Simulation summary

CdZnIn4O8 in C2/m, no. 12 by HSE06 => computed widest gap near the Fermi level 1.747 eV, computed gap between filled and empty levels 1.747 eV
Sc4CdZnO8 in F-43m, neutral O vacancy (next to 3 Sc and 1 Zn), 28-atom cell by vdW-DF2 => computed widest gap near the Fermi level 2.099 eV, computed gap between filled and empty levels 2.099 eV
Ba3SrTa2O9 in P-3m1 by M06-SX => computed widest gap near the Fermi level 5.571 eV, computed gap between filled and empty levels 5.571 eV
Na4AgCl5 in C2/m, no. 12, chlorine-site selenium (site 2 of 3), 1 of 15 replaced by DD-PBE0 (remark: doubtful) => computed widest gap near the Fermi level 3.199 eV
Mg3Zn4O7 in C2, no. 5 by AM05 => computed widest gap near the Fermi level 1.824 eV, computed gap between filled and empty levels 1.824 eV
HfSn3S7Se in R3m, no. 160, tin-site gallium, 1 of 12 replaced by r²SCAN => computed widest gap near the Fermi level 0.906 eV, computed gap between filled and empty levels 0.000 eV
InGa2Al4P7 in Imm2, no. 44 by HSE06 => computed widest gap near the Fermi level 2.132 eV, computed gap between filled and empty levels 2.132 eV
Rb2PdO2 in Immm by HSE06 => computed widest gap near the Fermi level 3.059 eV, computed gap between filled and empty levels 3.059 eV
TiPtS2Se2 in Pm, no. 6, neutral vacancy on the platinum sublattice, 24-atom simulation cell by DD-RSH-CAM => computed widest gap near the Fermi level 0.976 eV, computed gap between filled and empty levels 0.976 eV
CaSbO4 in P-1, no. 2, oxygen-site chlorine (site 2 of 4), 1 of 16 replaced by GW (G0W0@r²SCAN) (remark: doubtful) => computed widest gap near the Fermi level 2.082 eV
ScOF in P41212, no. 92, oxygen-site selenium, 1 of 16 replaced by PBEsol => computed widest gap near the Fermi level 3.237 eV, computed gap between filled and empty levels 3.237 eV
SrSiO3 in Pm-3m, no. 221 by HSE06 => computed widest gap near the Fermi level 4.849 eV, computed gap between filled and empty levels 4.849 eV
MnRh2S4 in I41/amd, no. 141 by AM05+U => computed widest gap near the Fermi level 0.661 eV, computed gap between filled and empty levels 0.661 eV
Cd5SSeTe3 in Cm, no. 8, neutral vacancy on the cadmium sublattice (next to 1 Se and 3 Te), 30-atom simulation cell by MS1 => computed widest gap near the Fermi level 0.428 eV, computed gap between filled and empty levels 0.000 eV
Ga7AlSe5S3 in P3m1, no. 156 by HISS => computed widest gap near the Fermi level 2.243 eV, computed gap between filled and empty levels 2.243 eV
Mg3HgTe4 in P-43m, no. 215, tellurium-site iodine, 1 of 16 replaced by HSE06 => computed widest gap near the Fermi level 1.825 eV, computed gap between filled and empty levels 0.000 eV
Cd7Se3Te4 in R3m, As substituting for Se (site 1 of 3), 1 in 9 by HSE06 (remark: doubtful: a missing or small moment may come from starting with too little spin, or none) => computed widest gap near the Fermi level 0.987 eV, computed gap between filled and empty levels 0.000 eV, net spin moment of the cell 0.000 μB, largest spin moment on one atom 0.034 μB
MnCrF5 in C2/c, Ga substituting for Mn, 1 in 4 by HSE06 (remark: doubtful) => computed widest gap near the Fermi level 1.570 eV
CuAlSTe in Cc, no. 9, tellurium-site antimony, 1 of 8 replaced by r²SCAN+D3(BJ) => computed widest gap near the Fermi level 1.520 eV, computed gap between filled and empty levels 0.128 eV
BaCa2MgSe4 in Cmcm, no. 63, selenium-site iodine (next to 2 Mg), x_I = 12.5% by HSE06 => computed widest gap near the Fermi level 2.416 eV, computed gap between filled and empty levels 0.074 eV, net spin moment of the cell 0.999 μB, largest spin moment on one atom 0.068 μB
Pb7S2Se3Te2 in P-1, no. 2, selenium-site oxygen (site 1 of 2), 1 of 6 replaced by BLYP => computed widest gap near the Fermi level 0.710 eV, computed gap between filled and empty levels 0.710 eV
CuTa2O6 in Imm2, Au substituting for Cu, 1 in 4 by PBE0 (remark: doubtful) => computed widest gap near the Fermi level 2.156 eV [experiment: undoped CuTa2O6 (phase not stated): band gap = 2.4 eV (approximate)]
PNF2 in Cmc21, no. 36, phosphorus-site tin, 1 of 8 replaced by HSE06+D3(BJ) => computed widest gap near the Fermi level 3.668 eV, computed gap between filled and empty levels 1.591 eV, net spin moment of the cell 1 μB, largest spin moment on one atom 0.581 μB
Sn2Ge6Se7Te in Pm, no. 6 by HSE06 => computed widest gap near the Fermi level 1.184 eV, computed gap between filled and empty levels 1.184 eV
SnSi3 in P-4m2, no. 115, neutral tin on the silicon site (site 3 of 5), 24-atom simulation cell by HSE06 => computed widest gap near the Fermi level 0.538 eV, computed gap between filled and empty levels 0.538 eV
NaBeAs in P63/mmc, no. 194 by PBEsol => computed widest gap near the Fermi level 1.238 eV, computed gap between filled and empty levels 1.238 eV
In2Al3As4Sb in I-4m2, no. 119, arsenic-site sulfur (site 2 of 2), 1 of 12 replaced by HSE06 => computed widest gap near the Fermi level 1.111 eV, computed gap between filled and empty levels 0.000 eV
cubic BaSnO3 in Pm-3m, Ag substituting for Sn, 1 in 7 by PBEsol => computed widest gap near the Fermi level 0.521 eV, computed gap between filled and empty levels 0.000 eV [experiment: undoped BaSnO3 (perovskite, Pm-3m): band gap = 3.1 eV]
zinc-blende ZnSe, selenium-site carbon, x_C = 6.25% by DD-r²SCANH (remark: doubtful: the cells may be in different spin or electronic states, so their differences needn't come from the stated change) => computed widest gap near the Fermi level 2.311 eV, net spin moment of the cell 0.250 μB, largest spin moment on one atom 0.072 μB [experiment: undoped ZnSe (F-43m): band gap = 2.8 eV (bulk)]
Y3MnAlS7 in P63, no. 173, sulfur-site bismuth (site 3 of 3), 1 of 14 replaced by HSE06 (remark: not the ground state) => computed widest gap near the Fermi level 0.982 eV, computed gap between filled and empty levels 0.982 eV, net spin moment of the cell 9 μB, largest spin moment on one atom 4.375 μB
Cd8S4SeTe3 in Pm, no. 6, sulfur-site arsenic (site 2 of 4), 1 of 8 replaced by HSE06 => computed widest gap near the Fermi level 0.947 eV, computed gap between filled and empty levels 0.000 eV
WAlO4 in C2/m, no. 12, aluminum-site tin, 1 of 8 replaced by PBEsol (remark: doubtful: the cells may differ in a second way, such as a distortion that only some of them made, so their differences needn't come from the stated change) => computed widest gap near the Fermi level 1.050 eV, computed gap between filled and empty levels 0.000 eV